First-principles data

r²SCAN+rVV10 with HSE06 band edges run on BiITe/ZrNCl van der Waals heterostructure (remark: this method failed a lab check: barrier for holes) finished: hole barrier from the lower sheet into the upper = -1.637 eV
r²SCAN+rVV10 with HSE06 band edges run on YOBr/arsenene van der Waals heterostructure (remark: this method failed a lab check: barrier for holes) finished: hole barrier from the lower sheet into the upper = 2.40 eV
r²SCAN+rVV10 with HSE06 band edges run on SnS₂/MgAl₂S₄ van der Waals heterostructure (remark: this method failed a lab check: barrier for holes) finished: hole barrier from the lower sheet into the upper = 1.44 eV
r²SCAN+rVV10 with HSE06 band edges run on Mo₀.₅W₀.₅Se₂/HfS₂ van der Waals heterostructure (remark: this method failed a lab check: barrier for holes) finished: hole barrier from the lower sheet into the upper = -1.42 eV
r²SCAN+rVV10 with HSE06 band edges run on In2Se3-down/MgPSe₃ van der Waals heterostructure (remark: this method failed a lab check: barrier for holes) finished: hole barrier from the lower sheet into the upper = -1.10 eV
r²SCAN+rVV10 with HSE06 band edges run on PbO/InSe van der Waals heterostructure (remark: this method failed a lab check: barrier for holes) finished: hole barrier from the lower sheet into the upper = -0.948 eV
r²SCAN+rVV10 with HSE06 band edges run on In2Se3-oct/PtTe₂ van der Waals heterostructure (remark: unreliable, as it has next to no gap; this method failed a lab check: barrier for holes) finished: hole barrier from the lower sheet into the upper = 1.957 eV
r²SCAN+rVV10 with HSE06 band edges run on MoSi₂N₄/GeS van der Waals heterostructure (remark: this method failed a lab check: barrier for holes) finished: hole barrier from the lower sheet into the upper = 0.515 eV
r²SCAN+rVV10 with HSE06 band edges run on In2Se3-tet/PtSeTe van der Waals heterostructure (remark: this method failed a lab check: barrier for holes) finished: hole barrier from the lower sheet into the upper = 0.639 eV
r²SCAN+rVV10 with HSE06 band edges run on WSi₂N₄/SnS van der Waals heterostructure (remark: this method failed a lab check: barrier for holes) finished: hole barrier from the lower sheet into the upper = 0.699 eV
r²SCAN+rVV10 with HSE06 band edges run on InSe/PtSSe van der Waals heterostructure (remark: this method failed a lab check: barrier for holes) finished: hole barrier from the lower sheet into the upper = 0.447 eV
r²SCAN+rVV10 with HSE06 band edges run on PdS₂/MoSeTe van der Waals heterostructure (remark: this method failed a lab check: barrier for holes) finished: hole barrier from the lower sheet into the upper = 1.158 eV
r²SCAN+rVV10 with HSE06 band edges run on MoSeS on SnS2 (remark: this method failed a lab check: barrier for holes) finished: hole barrier from the lower sheet into the upper = -1.07 eV
r²SCAN+rVV10 with HSE06 band edges run on PtTe₂/Mo₀.₂₅W₀.₇₅Se₂ van der Waals heterostructure (remark: this method failed a lab check: barrier for holes) finished: hole barrier from the lower sheet into the upper = -0.800 eV
r²SCAN+rVV10 with HSE06 band edges run on SnSe₂/HfS₂ van der Waals heterostructure (remark: this method failed a lab check: barrier for holes) finished: hole barrier from the lower sheet into the upper = -0.358 eV
r²SCAN+rVV10 with HSE06 band edges run on MoS₂/PdSe₂ van der Waals heterostructure (remark: this method failed a lab check: barrier for holes) finished: hole barrier from the lower sheet into the upper = 0.230 eV
r²SCAN+rVV10 with HSE06 band edges run on WSTe/WSSe van der Waals heterostructure (remark: this method failed a lab check: barrier for holes) finished: hole barrier from the lower sheet into the upper = -0.576 eV
r²SCAN+rVV10 with HSE06 band edges run on SnS₂/CdI₂ van der Waals heterostructure (remark: this method failed a lab check: barrier for holes) finished: hole barrier from the lower sheet into the upper = 0.709 eV
r²SCAN+rVV10 with HSE06 band edges run on PtSTe/MoSeS van der Waals heterostructure (remark: this method failed a lab check: barrier for holes) finished: hole barrier from the lower sheet into the upper = -1.18 eV
r²SCAN+rVV10 with HSE06 band edges run on WSSe/GaTe van der Waals heterostructure (remark: this method failed a lab check: barrier for holes) finished: hole barrier from the lower sheet into the upper = -0.404 eV